First-principles data

According to DFT (LDA), LaNiSi (lanthanum nickel silicide) (#109) has a cell volume V (12 atoms) of 230.6 Å³.
At the DFT-r2SCAN level, MgPdCuAu (P4/nmm) shows a unit cell volume (Z = 2) of 120.4 Å³.
According to MACE-MPA-0 (machine-learned potential), the Cu-Al compound CuAl₄ (#12) has a unit cell volume (10 atoms) of 154.5 Å³ and a volume per atom of 15.45 Å³.
At the DFT-r2SCAN level, SrRhP (strontium rhodium phosphide) (#194) shows a conventional cell volume of 128.8 Å³, a number of formula units Z of 2 and a volume per atom of 21.46 Å³.
At the DFT-PBEsol level, MoAl3 (P4/mmm) shows a unit-cell volume (Z = 1) of 62.16 Å³.
According to MACE-MPA-0 (machine-learned potential), the Al-Cu compound AlCu (#156) has a volume of the unit cell (6 atoms) of 82.02 Å³.
According to DFT-HSE06, potassium yttrium double sulfate (KY(SO₄)₂) (#164) has a cell volume of 202.4 Å³ and a number of formula units Z of 1.
At the DFT (LDA) level, Pb₄Te₄SeS (#10) shows a unit cell volume of 290.9 Å³ and a number of atoms in the cell of 10.
According to DFT-HSE06, InAlSe₂ (indium aluminum selenide) (#15) has a cell volume V (16 atoms) of 447.3 Å³.
At the PBE+U level, LiV6O15F (Amm2) shows a cell volume V (46 atoms) of 570.4 Å³.
At the MACE-MPA-0 (machine-learned potential) level, MgPb5ZnTe7 (R3m) shows a unit cell volume (hexagonal axes) of 1772 Å³ and a number of atoms in the cell of 42.
According to MACE-MPA-0 (machine-learned potential), WTi₃Si₂Ta₂ (#6) has a cell volume (Z = 1) of 126.7 Å³.
According to DFT-PBEsol, C15 HfNi2 (Fd-3m) has a volume of the unit cell of 318.1 Å³, a number of formula units Z of 8 and a volume per atom of 13.25 Å³.
According to PET-MAD-S 1.6 (machine-learned potential), In₂ZnGeN₄ (#42) has a unit cell volume (Z = 4) of 428.2 Å³.
According to DFT-PBEsol, antiperovskite GaMn₃C (#221) has a cell volume (5 atoms) of 53.26 Å³.
According to DFT-r2SCAN, YPd₅As₂ (yttrium palladium arsenide) (#71) has a unit cell volume of 276.3 Å³ and a number of formula units Z of 2.